First-principles data

1. Mg2SeS (P-4m2): r2SCAN, from the elastic constants longitudinal elastic wave velocity of the polycrystalline aggregate 5.44 km s⁻¹, S-wave velocity V$_S$ of the polycrystalline aggregate 2.67 km s⁻¹, Debye characteristic temperature from elastic data 303 K